First-principles data

1. NaAlAsH in P63mc, at 3 GPa: PBE0 softest optical mode frequency at q = 0 (negative if unstable) 69.00 cm^-1
2. SrSc$_{2}$O$_{4}$ (strontium scandate) in Ama2, ε$_{biax}$ = +0.5% in the (010) plane: r2SCAN meta-GGA softest optical mode frequency at q = 0 (negative if unstable) -50.40 cm^-1, average ε$_{∞}$ 3.256, directionally averaged long-wavelength refractive index 1.805
3. intermetallic YAg$_{2}$Ga$_{2}$ in I4/mmm: HSE12s softest optical mode frequency at q = 0 (negative if unstable) 76.97 cm^-1
4. As1 In3 N2 in P3m1: r2SCAN meta-GGA softest optical mode frequency at q = 0 (negative if unstable) 27.35 cm^-1
5. Al5P3Bi2 in R3m: r2SCAN meta-GGA softest optical mode frequency at q = 0 (negative if unstable) 30.05 cm^-1
6. beta-Ga2Se3 in Cc, +4.5% biaxial strain in the (010) plane, other dimensions held: DFT (PBEsol) softest optical mode frequency at q = 0 (negative if unstable) 48.17 cm^-1
7. Br2 F4 Ge1 Rb2 in I4/mmm, ε$_{biax}$ = +1.5% in the (100) plane: r2SCAN meta-GGA softest optical mode frequency at q = 0 (negative if unstable) 36.83 cm^-1, average ε$_{∞}$ 2.233, directionally averaged long-wavelength refractive index 1.494
8. BaMgOPo in P63mc, +1% biaxial strain in the (0001) plane: PET-MAD-S 1.6 (machine-learned potential) softest optical mode frequency at q = 0 (negative if unstable) 40.80 cm^-1
9. LiCdSeCl in R3m: PET-OMAD-S (machine-learned potential) softest optical mode frequency at q = 0 (negative if unstable) 45.96 cm^-1, lattice thermal conductivity (κ$_{xx}$ + κ$_{yy}$ + κ$_{zz}$)/3 at 300 K 2.686 W/m·K, lattice thermal conductivity perpendicular to the c axis at 300 K 3.012 W/m·K, lattice contribution to the c-axis thermal conductivity at 300 K 2.034 W/m·K, direction-averaged lattice contribution to the thermal conductivity at 300 K with every element isotopically pure 2.715 W/m·K
10. Ta2W4Mo in R-3m, +1.6% uniaxial strain along [0001]: EAM (force field) softest optical mode frequency at q = 0 (negative if unstable) 115.0 cm^-1
11. scandium zirconium nitride (ScZr$_{2}$N$_{3}$) in P$\bar{3}$m1, using the YZr$_{2}$N$_{3}$ cell parameters: DFT (PBEsol) softest optical mode frequency at q = 0 (negative if unstable) 124.8 cm^-1
12. intermetallic ZrScInAl in I4/mmm: r2SCAN meta-GGA softest optical mode frequency at q = 0 (negative if unstable) 106.3 cm^-1